First-principles data

r2SCAN meta-GGA predicts that PdTiMg (P4/nmm) has an interband ε2 (3 eV) of 10 and an interband ε2 (5 eV) of 6.2.
r2SCAN meta-GGA gives Mn4GeAs3 (Pmm2) a shear modulus of 46.2 GPa, a Young's modulus of 112 GPa, a Poisson ratio of 0.21, a density of 6.29 g/cm³, a hydrostatic bulk modulus of 64.1 GPa and a universal anisotropy index of 0.50.
r2SCAN meta-GGA gives CuZn on β-Ga2O3(100) an interface energy of 1.40 J/m².
r2SCAN meta-GGA gives rock-salt ScSe (Fm-3m) a highest mode slope of 5.6 cm-1/GPa, a highest mode Gruneisen parameter of 2.07, a least Gruneisen parameter of modes from 50 cm-1 of 2.07 and a bulk modulus of 88 GPa.
HSE06 hybrid DFT predicts that Al3InP3Sb (Pmm2) (-1.5% biaxial strain in the (001) plane) has a volume of 23.4 Å³ per atom.
r2SCAN meta-GGA predicts that Ta4GeB (P4/mcc) has a plasma frequency of 3.79 eV, a rms Fermi velocity of 4.90 ×10⁵ m/s, a resistivity times mean free path of 17.3 ×10⁻¹⁶ Ω m², a lowest plasma frequency of 3.05 eV, a highest plasma frequency of 4.95 eV and a resistivity times mean free path along best axis of 10.3 ×10⁻¹⁶ Ω m².
HSE06 hybrid DFT predicts that a V_O center in C13H20N2O (P-1) has a transition level above valence band (+1/0) of 0.63 eV, a transition level below conduction band (+1/0) of 4.66 eV, a transition level above valence band (0/-1) of 3.30 eV and a transition level below conduction band (0/-1) of 1.99 eV.
r2SCAN meta-GGA predicts that MnFeIrAl (F-43m) has a states at Fermi level with spin-orbit coupling of 0.45 per eV per atom and a cohesive energy with spin-orbit coupling of 4.90 eV/atom.
MGGAC gives InScS2 (P6_3/mmc) (+1% biaxial strain in the (10-10) plane) a mean electron mass of 0.44 electron masses.
r2SCAN meta-GGA gives Cu8Ge2As (Immm) a resistivity times mean free path along worst axis of 16.0 ×10⁻¹⁶ Ω m².
r2SCAN+rVV10 predicts that C14H6N2O4 (P-1) has an energy above hull of 167 meV/atom, a cohesive energy of 5.81 eV/atom and a density of 1.77 g/cm³.
r2SCAN+U predicts that MnZnMgO4 (Imma) (at 600 K) has a lattice thermal conductivity within one 100 nm grain (a) of 7.0 W/(m K), a lattice thermal conductivity within one 100 nm grain (b) of 5.5 W/(m K) and a lattice thermal conductivity within one 100 nm grain (c) of 5.5 W/(m K).
r2SCAN+rVV10 gives SrPtSb (P-6m2) an energy of formation of -1.05 eV per atom.
r2SCAN+rVV10 gives PaAuTlTe4 (P2_1/m) a states at the Fermi level per eV per atom of its element (Te 5p) of 0.076.
r2SCAN+rVV10 gives Re2BeO8 (P-3m1) a quadrupole coupling size (Re) of 50.0 MHz and a highest NQR line (Re) of 15.0 MHz.
MACE-MPA-0 (machine-learned potential) gives Zr5V (C2/m) (remark: without LO-TO splitting) a top optical phonon of 125 cm⁻¹.
r2SCAN meta-GGA gives Al3O7P (R3m) a highest phonon frequency of 1275 cm-1, a highest longitudinal phonon frequency at gamma of 1275 cm-1, a mean phonon frequency of 526 cm-1, a Debye temperature of the mean phonon frequency of 1010 K, a widest phonon gap of 126 cm-1 and a zero point energy of 97.9 meV/atom.
PET-OMAD-S+D3(BJ) (machine-learned potential) predicts that AlGaSb2S6 (R3m) has a lowest optical phonon at the zone centre (negative if imaginary) of 31.51 cm⁻¹.
r2SCAN+rVV10 with HSE06 band edges gives Pnna SnWO4(010) on P21 HfZrO4(102) [ferroelectric hafnia (210)], fit 2 a valence offset (film less substrate) of 1.72 eV and a conduction offset (film less substrate) of -2.22 eV.
r2SCAN meta-GGA gives WZn2AgO6 (P2_1/c) a mean spins with what they induce (Ag) of 0.90 μB.
r2SCAN+rVV10 predicts that Ba2FeSbS5 (Pnma) has a nearest neighbours (Fe–S) of 2.20 Å, a nearest neighbours (Sb–S) of 2.44 Å and a nearest neighbours (Ba–S) of 3.24 Å.
r2SCAN meta-GGA predicts that OsAlCa2O6 (P2_1/c) has a mean Bader charge (Ca) of 1.60 e, a mean Bader charge (Al) of 2.60 e, a mean Bader charge (Os) of 2.32 e and a mean Bader charge (O) of -1.35 e.
r2SCAN with hybrid band edges predicts that an amorphous SixHf1−xO2 (x = 0.6)/WS2 monolayer gate stack (remark: a learned potential made the glass; this method failed its lab check) has an electron barrier of 1.982 eV and a hole barrier of 3.908 eV.
r2SCAN+rVV10 with HSE06 band edges predicts that F on Se's site in WMoSe4 (Cmm2) (site 4e at 0 0.12 0.33) has a unpaired electrons (charge +1) of 0.00 and a unpaired electrons (charge 0) of 1.